DFT results

the Bethe-Salpeter equation for an X-ray absorption spectrum (on r2SCAN's bands) run on (SF3)(BF4) in P-4, element: S finished: S K-edge XANES first-peak cross section (BSE) = 1.45 Mb